Calculated properties

Formula & Space group & System & Theory & Remark & Energy of cleavage [J/m^2] \\
\hline
GaSF & Pnnm & sheet, 3 layers & PET-OMat-S+D3(BJ) (machine-learned potential) & - & 0.4 \\
Mg3Sn5O8 & Cmm2 & sheet, 2 layers & rev-vdW-DF2 & - & 0.3 \\
MnNiS$_{4}$ & C2/m & ultrathin sheet, 1-layer & LDA & - & 0.5 \\
Bi$_{2}$F$_{12}$Mg & P$\bar{1}$ & ultrathin sheet, 2L & PET-MAD-S 1.6+D3(BJ) (machine-learned potential) & - & 0.3 \\
Mo$_{2}$O$_{11}$TaV & R3m & ultrathin sheet, 2L & SevenNet-0+D3(BJ) (machine-learned potential) & - & 0.5 \\
S$_{4}$SnTe & Pmn2$_{1}$ & ultrathin sheet, 4L & rVV10 & - & 0.4 \\
MoS$_{2}$Te$_{2}$W & P2/m & ultrathin sheet, 3L & PET-OMAD-S+D3(BJ) (machine-learned potential) & - & 1.0 \\
aluminum oxide chloride & Pca2$_{1}$ & ultrathin sheet, 1-layer & MACE-MPA-0+D3(BJ) (machine-learned potential) & - & 0.0 \\
SnPt2Se6 & P-31m & sheet, 1 layer & HSE06+D3 & - & 0.2 \\
platinum(IV) sulfide & Pbca & ultrathin sheet, 2L & SCAN+rVV10 & - & 0.3 \\
Mo$_{2}$SeTe$_{3}$ & Cm & ultrathin sheet, 1-layer & rVV10 & - & 0.5 \\
CoC4N2H4Cl2 & Cmmm & sheet, 2 layers & rVV10 & doubtful & 0.3 \\
Pd$_{3}$S$_{8}$V$_{2}$ & P$\bar{3}$m1 & ultrathin sheet, 1-layer & rVV10 & - & 0.4 \\
S$_{3}$Sb$_{4}$Se$_{3}$ & Pmc2$_{1}$ & ultrathin sheet, 2L & SevenNet-0+D3(BJ) (machine-learned potential) & - & 0.5 \\
Pt$_{3}$S$_{2}$Se$_{6}$Sn & Pm & ultrathin sheet, 2L & HSE06+D3 & - & 0.3 \\
Te2As2Se & R-3m & sheet, 1 layer & HSE06+D3 & - & 0.3 \\
S$_{4}$SnV & Pmn2$_{1}$ & ultrathin sheet, 1-layer & r2SCAN+rVV10 & - & 0.3 \\
Re2SSe3 & P-1 & sheet, 1 layer & PET-MAD-S 1.6+D3(BJ) (machine-learned potential) & - & 0.4 \\
Ge2STe & Pmc21 & sheet, 4 layers & rVV10 & - & 0.5 \\